| Formula | Symmetry | System | measured | Functional | Remark | Result |
|---|---|---|---|---|---|---|
| Pm-3m NiAl(110) on Imma NiFe2O4(100) [spinel (110)] | - | - | - | r2SCAN+rVV10 | this method failed a lab check: work of separation | work of separation 1.89 J/m² |
| AlAsO4 | I-4 | T/K = 600 | - | DFT (r2SCAN) | - | isochoric heat capacity 2.22 MJ/(m³ K) |
| wülfingite (Zn(OH)2) | - | - | refractive index 1.5796 (at 589 nm, greatest principal value) | DFT (r2SCAN) | - | electronic permittivity 2.59; ionic permittivity 2.56; refractive index 1.61; birefringence 0.002; reflectance below the gap 0.055; electronic polarisability 4.30 Å³ per formula unit |
| Mg2Ni2RhO6 | C2/m | - | - | hybrid DFT (HSE06) | - | calculated least direct gap 0.69 eV |
| EuAl2Se4 | Cccm | - | - | r2SCAN+rVV10 | - | mean on site force constant (Eu) 57 N/m; mean on site force constant (Al) 176 N/m; mean on site force constant (Se) 126 N/m |
| Ba3GeSe4 | Pmn2_1 | - | - | r2SCAN+rVV10 | - | gap slope with pressure -67.5 meV/GPa; calculated gap slope with log volume 2.34 eV; calculated least direct gap slope with log volume 2.34 eV; hydrostatic bulk modulus 34.6 GPa |
| alpha-Al2O3 | R-3c | defect pair of a Zn-on-Al substitution and a Si-on-Al substitution | - | hybrid DFT (HSE06) | some electrons of Si_Al–Zn_Al(-4) may be the host's own; Si_Al–Zn_Al(-4) may not be converged; shallow levels aren't counted | lowest stable charge -4 e |
| Sr4Ag2O | I4/mmm | - | - | DFT (r2SCAN) | - | wavelength (dip in reflectance) 450 nm; reflectance (dip in reflectance) 10 % |
| Na2FeSnO4 | P2/m | - | - | r2SCAN+U | - | energy above hull 9 meV/atom; density 5.07 g/cm³; formation energy with spin-orbit coupling -1.848 eV/atom |
| Gd2TaO5 | Cm | - | - | DFT (r2SCAN) | - | formation energy -3.43 eV/atom |
| VPd12Te3 | P4/mmm | - | - | DFT (r2SCAN) | - | net magnetic moment 0.00 μB/atom |
| calcite-type GaBO3 | R-3c | - | - | hybrid DFT (HSE06) | - | calculated band gap 6.22 eV |
| TiGeO4 | Cmmm | - | - | r2SCAN+SOC | - | undoped Seebeck coefficient with scattering by density of states (900 K) -764 μV/K |
| ZrNiZn5 | P4/mmm | - | - | DFT (r2SCAN) | - | width of hyperbolic range 0.00 eV; mean interband ε2 from 800 to 2500 nm 30 |
| K2SbF5 | P2_1/c | - | - | DFT (r2SCAN) | - | mean Bader charge (K) 0.90 e; mean Bader charge (Sb) 2.18 e; mean Bader charge (F) -0.80 e |
| BaAl4 | I4/mmm | - | - | DFT (r2SCAN) | - | resistivity rise at 300 K 0.37 % per K; resistivity at 77 K 3.8 μΩ cm; resistivity of 8nm wire along best of three axes at 300 K 44 μΩ cm; current weighted mean free path at 300 K 11 nm; Drude lifetime at 300 K 13 fs; electronic thermal conductivity by Wiedemann Franz at 300 K 30 W/(m K) |
| NiPd3In2 | P-3m1 | in the NiCu3In2 lattice | - | hybrid DFT (HSE06) | - | density of states within about 0.2 eV of the Fermi level 0.298 states/eV per atom |
| beta-alumina-type KGa11O17 | - | - | - | hybrid DFT (HSE06) | - | calculated band gap 4.35 eV |
| ordered Zr0.75Ti0.25N | R-3m | - | - | isotropic Eliashberg theory in r2SCAN | - | superconducting temperature by isotropic Eliashberg theory 13.1 K |
| Ta2Mo2C3 | R-3m | - | - | DFT (r2SCAN) | - | shear modulus 146 GPa; Young's modulus 376 GPa |
| (100)-oriented BaPdSi3 surface | I4mm | outermost layer BaPdSi3, subsurface BaPdSi3 | - | DFT (r2SCAN) | - | outer atoms move out from slab middle (Ba) 0.18 Å; outer atoms move out from slab middle (Pd) -0.21 Å |
| Ba4AgAu2Bi | R3m | R3m order with 50% unlike pairs | - | HSE12s | doubtful: it includes the strain energy of another functional's geometry | energy relative to the R-3m order 0.165 meV/atom |
| SmMnB4 | Pbam | - | - | DFT (r2SCAN) | metallic, and in good metals electrons carry most of the heat | bulk over shear modulus 0.99; longitudinal sound speed 7.87 km/s; transverse sound speed 5.16 km/s; mean sound speed 5.66 km/s; Debye temperature 777 K; minimum lattice thermal conductivity 2.2 W/(m K) |
| VNi5 | P-62m | - | - | MACE-MPA-0 (machine-learned potential) | - | lowest optical phonon at the zone centre (negative if imaginary) 152.6 cm⁻¹ |
| Mg3RhIn2 | Cmmm | - | - | DFT (r2SCAN) | - | formation energy -0.28 eV/atom |
| Na2ScTiO4 | P2/m | - | - | DFT (PBEsol) | - | volume 11.1 Å³/atom |
| (111)-oriented HoHg surface | Pm-3m | outermost layer Ho, subsurface Hg and, on the other side, outermost layer Hg, subsurface Ho | - | DFT (r2SCAN) | - | mean surface energy 1.17 J/m²; mean tensile surface stress averaged over directions 1.3 N/m |
| Gd3CuGeS7 | P6_3 | T/K = 600 | - | DFT (r2SCAN) | - | median free path (heat carriers) 26 nm; median speed (heat carriers) 2.4 km/s; median lifetime (heat carriers) 7.5 ps |
| Mg3IrO6 | R-3 | - | - | DFT (r2SCAN) | without LO-TO splitting | highest zone-center phonon frequency 781 cm-1 |
| Ca2CrNb2O8 | P-1 | - | - | r2SCAN+U | - | elastic constant (C44) 29.7 GPa; elastic constant (C55) 48.7 GPa; elastic constant (C66) 62.7 GPa; elastic constant (C14) -2.6 GPa; elastic constant (C15) 33.0 GPa; elastic constant (C16) 17.5 GPa |
| Rb2GeO2Se | C2/m | - | - | r2SCAN+rVV10 | - | electron mass (at 14° from the normal to the bc plane) 0.30 m_e; electron mass (at 14° from c) 0.49 m_e; electron mass (along b) 0.50 m_e |
| MoNi2Pt5 | Pbam | - | - | DFT (r2SCAN) | - | quadrupole coupling size (Ni) 6.75 MHz; highest NQR line (Ni) 3.73 MHz |